Calculated properties

Crystal	Symmetry	Functional	Result
LaNi$_{3}$Ge$_{2}$	P6$_{3}$/mmc, no. 194	r²SCAN	cell volume (Z = 2) 194.0 Å³
HfTaPd$_{6}$	P6$_{3}$/mmc, no. 194	r²SCAN	volume of the conventional unit cell 247.8 Å³; number of atoms in the cell 16
Zr3Mo2N5	R-3m	PET-OMat-S (machine-learned potential)	unit cell volume (hexagonal axes) 338.3 Å³; number of formula units Z 3; volume per atom 11.28 Å³
Ga$_{2}$NSb	P$\bar{4}$m2, no. 115	PBE+D3(BJ)	unit cell volume (4 atoms) 76.80 Å³; volume per atom 19.20 Å³
SrTi$_{3}$O$_{6}$	R32, no. 155	GGA-PBEsol	cell volume V (hexagonal axes) 334.1 Å³; number of formula units Z 3; volume per atom 11.14 Å³
Mg$_{2}$GaAl$_{3}$O$_{8}$	R3m, no. 160	GGA-PBEsol	unit cell volume (hexagonal axes) 404.4 Å³; number of formula units Z 3; volume per atom 9.630 Å³
W$_{3}$MoSe$_{8}$	P$\bar{6}$m2, no. 187	rVV10	unit cell volume 256.4 Å³; number of formula units Z 1
ZnInGaTeS$_{3}$	P1, no. 1	GGA-PBEsol	unit cell volume 169.5 Å³; number of atoms in the cell 7; volume per atom 24.21 Å³
Y3Fe3Sc2O12	Ia-3d	r2SCAN+U	volume of the conventional unit cell 1978 Å³; number of formula units Z 8
WVRh$_{6}$	P$\bar{6}$m2, no. 187	MACE-MPA-0 (machine-learned potential)	cell volume V 113.1 Å³; number of formula units Z 1; volume per atom 14.14 Å³
In$_{5}$GaAl$_{2}$P$_{6}$Sb$_{2}$	Pm, no. 6	GGA-PBEsol	unit cell volume 407.0 Å³; number of atoms in the cell 16
Sc4Sb3As	Cmmm	r²SCAN	cell volume 387.0 Å³; number of atoms in the cell 16; volume per atom 24.19 Å³